Computed values

Calculations on IrSb3 [Im-3] with r2SCAN meta-GGA yield a temperature coefficient of the valence band edge at room temperature (fixed lattice) of 0.09 meV/K, a ZPR_v at fixed lattice constants of 12 meV and a fixed-lattice ΔE_VBM(300 K) of 32 meV.
With r2SCAN meta-GGA, we obtain for monoclinic ordered Zr₀.₅Ti₀.₅O₂ [P2/c] a temperature coefficient of the valence band edge at room temperature (fixed lattice) of 0.26 meV/K, a ZPR_v at fixed lattice constants of 234 meV and a fixed-lattice ΔE_VBM(300 K) of 270 meV.
Calculations on cubic ordered Mg₀.₇₅Cd₀.₂₅Te [P4̄3m] with r2SCAN meta-GGA yield a temperature coefficient of the valence band edge at room temperature (fixed lattice) of 0.36 meV/K, a ZPR_v at fixed lattice constants of 52 meV and a fixed-lattice ΔE_VBM(300 K) of 135 meV.
Calculations on Sc2WO6 [P42/mnm] with r2SCAN meta-GGA yield a temperature coefficient of the valence band edge at room temperature (fixed lattice) of 0.23 meV/K, a ZPR_v at fixed lattice constants of 248 meV and a fixed-lattice ΔE_VBM(300 K) of 282 meV.
Calculations on BaGa2Se4 [Cccm] with r2SCAN meta-GGA yield a slope of the CB edge energy vs. temperature at room temperature in a fixed cell of -0.17 meV/K, a conduction band edge shift due to zero-point motion in a fixed cell of -40 meV and a conduction band edge shift at room temperature (fixed lattice) of -74 meV.